formula  space group  method  remark  result
CdSnP2(100) (I-42d)/ZnSnP2(100) (I-42d) interface, fit 2  -  r2SCAN+rVV10 with HSE06 band edges  not checked against measurements  valence offset (film less substrate) -0.04 eV; conduction offset (film less substrate) -0.56 eV
melt-quenched amorphous S-Te-Ge (27 at.% Te and 8 at.% Ge, balance S)  -  r2SCAN+rVV10  a learned potential made the glass  density 3.44 g/cm³
PuSnBr6  C2/m  r2SCAN+rVV10  -  energy of formation -1.3 eV per atom
Sc3RuAl3Sn2  P-62m  MACE-MPA-0 (machine-learned potential)  -  energy of formation -0.6 eV per atom
CaY5Al3  P63/mcm  DFT (r2SCAN)  metallic, and in good metals electrons carry most of the heat  bulk over shear modulus 1.47; longitudinal sound speed 5.10 km/s; transverse sound speed 3.04 km/s; mean sound speed 3.37 km/s; Debye temperature 335 K; minimum lattice thermal conductivity 0.69 W/(m K)
PtAu5  Cmmm  DFT (r2SCAN)  -  permittivity at 633 nm (ε1) -9.6; permittivity at 633 nm (ε2) 14
Ag(001) on BeAl2O4(100) (olivine structure)  -  r2SCAN+rVV10  this method failed a lab check: a work of adhesion's change between two substrates  work of separation 1.22 J/m²; work of adhesion (at most twice the metal's surface energy) 1.22 J/m²; contact angle 93.2 degrees
La2PtSi3  P6/mmm  DFT (r2SCAN)  -  field gradient Vzz (Si) 1.86 ×10²¹ V/m²
Ti2AlSn  I-4m2  PET-OMat-S (machine-learned potential)  -  lowest optical phonon at the zone centre (negative if imaginary) 141.7 cm⁻¹
In6Sn  R-3  DFT (r2SCAN)  -  reflectance (450 nm) 87 %; reflectance (550 nm) 86 %; reflectance (633 nm) 85 %; reflectance (650 nm) 85 %
SrPd5(11-21) (P6/mmm)/AlGaN2(010) (Pmc21) [wurtzite (10-10)] interface  -  r2SCAN+rVV10  -  shortest distance across 2.08 Å; interface dipole -0.82 eV
Ba2EuV2O8  R-3m  DFT (r2SCAN)  -  field gradient Vzz (Ba) -15.7 ×10²¹ V/m²; field gradient's asymmetry (Ba) 0.00; quadrupole coupling size (Ba) 89.4 MHz; highest NQR line (Ba) 44.7 MHz; field gradient Vzz (Eu) -23.2 ×10²¹ V/m²; field gradient's asymmetry (Eu) 0.00